DFT results

PBE run on B₄Be₂CeCo₂ [Immm] finished: cell volume = 174.2 Å³, number of formula units Z = 2